DFT results

Crystal, Symmetry, Method, Remark, Result
hexagonal MgNi3O7, "P63, #173", r2SCAN meta-GGA, -, unit cell volume 438.2 Å³; number of formula units Z 4
ZnMnS2, P3m1, r2SCAN meta-GGA, -, unit cell volume 82.08 Å³; number of formula units Z 1
orthorhombic Ta2O5, "Pmmn, #59", HSE06 hybrid DFT, -, unit cell volume (14 atoms) 192.8 Å³
TaZn2Al, P4/mmm, PET-OMAD-S (machine-learned potential), -, unit cell volume 58.77 Å³; number of formula units Z 1
hexagonal VCu3, "P63/mmc, #194", DFT (PBEsol), not the ground state, unit-cell volume (8 atoms) 95.96 Å³
tetragonal AgAlTe2, "I-42d, #122", rVV10, -, cell volume 508.8 Å³; number of atoms in the cell 16
SiTeS, P-1, r2SCAN+D4, -, volume of the conventional unit cell (Z = 4) 358.2 Å³
C14H8Fe2N6O4S4, P-1, rVV10, -, cell volume (38 atoms) 475.5 Å³
KBrI6, R-3m, DFT (PBEsol), -, "volume of the unit cell (hexagonal axes, 24 atoms) 1110 Å³"
tetragonal Y4SiSb2Br, "I4/mmm, #139", r2SCAN meta-GGA, -, cell volume (Z = 2) 446.9 Å³
tetragonal Mg2Ir3PtGe4, "P-4m2, #115", r2SCAN meta-GGA, -, cell volume 170.4 Å³; number of formula units Z 1; volume per atom 17.04 Å³
Hf2CoN, Cmcm, HSE06 hybrid DFT, -, volume of the conventional unit cell 219.9 Å³; number of atoms in the cell 16
monoclinic NbO2Cl, "P21/m, #11", r2SCAN+D4, -, volume of the unit cell 129.1 Å³; number of formula units Z 2; volume per atom 16.14 Å³
TiIrAgAl6, P4mm, MS-PBEl, -, unit cell volume (9 atoms) 165.8 Å³
Mo3Cu, Cmmm, AM05, -, unit cell volume 115.7 Å³; number of formula units Z 2; volume per atom 14.46 Å³
rhombohedral Ca4In2Ga, "R-3m, #166", r2SCAN meta-GGA, -, "cell volume V (hexagonal axes, 21 atoms) 648.5 Å³"
orthorhombic SrSnTe3, "Pnma, #62", r2SCAN+rVV10, -, unit cell volume 645.4 Å³; number of formula units Z 4; volume per atom 32.27 Å³
cubic Cs2SrOsO6, "Fm-3m, #225", r2SCAN+D3(BJ), -, unit-cell volume 667.2 Å³; number of atoms in the cell 40
trigonal Cd6Zn2SSe7, "P3m1, #156", DFT-LDA, -, volume of the unit cell 408.1 Å³; number of formula units Z 1
WPt, P4/mmm, EAM (force field), -, cell volume (Z = 1) 33.27 Å³; volume per atom 16.64 Å³
tetragonal Na2LiSbTe4, "I-4, #82", DFT (PBEsol), -, conventional cell volume (16 atoms) 523.3 Å³
triclinic Mg3Hf5O13, "P1, #1", r2SCAN meta-GGA, -, unit cell volume (42 atoms) 502.7 Å³
tetragonal Sc3HfZn4, "P4/mmm, #123", MACE-MPA-0 (machine-learned potential), -, volume of the conventional unit cell 147.1 Å³; number of formula units Z 1
tetragonal InGa2AlAs4, "I-42m, #121", PET-OMat-S (machine-learned potential), -, volume of the unit cell 401.6 Å³; number of formula units Z 2